DFT results

Crystal & Space group & Method & Result \\
\hline
CuGa2SbSe2 & I-4m2 & PET-MAD-S 1.6 (machine-learned potential) & conventional cell volume 291.3 Å³; number of formula units Z 2 \\
In3GaAsSb3 & Cm & N12 & unit cell volume (16 atoms) 505.5 Å³ \\
Sr$_{2}$CaPd$_{3}$Si$_{6}$ & #12 & DFT-PBEsol & volume of the conventional unit cell (Z = 2) 473.5 Å³; volume per atom 19.73 Å³ \\
zinc-blende GaP & F-43m & WC & volume of the unit cell (8 atoms) 164.8 Å³; volume per atom 20.60 Å³ \\